When B2NSb (#156) is calculated with PBE, the conventional cell volume (Z = 1) is 48.92 Å³ and the volume per atom is 12.23 Å³.
We ran r²SCAN on Hf2NbHgB4 (P-6m2) and found that its unit cell volume (8 atoms) is 99.52 Å³.
When TaNiLaSrO6 (#216) is calculated with r2SCAN+U, the volume of the conventional unit cell is 502.0 Å³, the number of atoms in the cell is 40 and the volume per atom is 12.55 Å³.
When Ni19O20 (#164) is calculated with r2SCAN+U, the unit cell volume is 370.1 Å³ and the number of atoms in the cell is 39.
When CdHgSTe (P3m1) is calculated with PBEsol, the unit cell volume is 118.3 Å³ and the number of formula units Z is 1.
We ran rVV10 on C4H8N12S6 (P21/c) and found that its unit cell volume (60 atoms) is 748.8 Å³ and its volume per atom is 12.48 Å³.
We ran PBEsol on RhTa4 (#87) and found that its unit cell volume (Z = 2) is 167.7 Å³.
We ran r²SCAN on Mo2As2P (#8) and found that its unit-cell volume (20 atoms) is 340.6 Å³.
We ran SevenNet-0 (machine-learned potential) on ZrTi2HfO8 (#25) and found that its volume of the conventional unit cell is 158.0 Å³ and its number of formula units Z is 1.
We ran r²SCAN on GdOF (Cm) and found that its unit cell volume (Z = 12) is 715.3 Å³.
We ran r²SCAN on Ir4YLaP4 (#99) and found that its cell volume (10 atoms) is 165.3 Å³.
We ran PBE+D3(BJ) on HfW3Se5Te3 (#6) and found that its unit cell volume is 267.3 Å³, its number of formula units Z is 1 and its volume per atom is 22.28 Å³.
When BiBa2Rb3I4 (#194) is calculated with r²SCAN, the unit cell volume is 993.8 Å³, the number of formula units Z is 2 and the volume per atom is 49.69 Å³.
We ran r²SCAN on Sc6As2PSe3 (C2/m) and found that its cell volume V (24 atoms) is 481.5 Å³.
When Cu2AgNi3Sb2 (#160) is calculated with MACE-MPA-0 (machine-learned potential), the volume of the unit cell (hexagonal axes) is 355.2 Å³, the number of atoms in the cell is 24 and the volume per atom is 14.80 Å³.
When Sn3Ge2Si (#156) is calculated with PBE, the conventional cell volume is 178.4 Å³ and the number of formula units Z is 1.